DFT results

formula; theory; remark; result
amorphous 29.9Ta2O5-39ZrO2-31.2HfO2 (mol%); r²SCAN with HSE06's shift; a learned potential made the glass; "computed E_Tauc 4.812 eV; refractive index at a wavelength of 633 nm 2.114"
amorphous Sb40Ge14Se46; r²SCAN with HSE06's shift; "a learned potential made the glass; this method failed a lab check: Tauc gap, between like materials"; computed E_Tauc 0.803 eV